First-principles data

revPBE run on B3As2N (P3m1) finished: theoretical band gap = 0.00 eV